EuIr2As2(001) (P4/nmm)
functional: RPBE
DFT-RPBE CH3 adsorption energy: 0.50 eV
DFT (RPBE) adsorption energy for C*: 2.83 eV
DFT-RPBE adsorption energy of atomic carbon minus that of CH3: 2.33 eV